Crystal, Space group, Theory, Volume of the unit cell [Å³], Number of formula units Z
Mg2ZnAs2, P3m1, HSE06, 100.9, 1